First-principles data

At the DFT (r2SCAN) level, Ti4TaNbMo6 (Cm) shows an average nearest-neighbor distance around Nb (CN = 14) of 2.952 angstrom and an average nearest-neighbor distance around Ta (CN = 14) of 2.950 angstrom.